Simulation summary

K2Na2PbO4 (space group C2/m) / DFT-PBEsol / cell volume (18 atoms): 304.7 Å³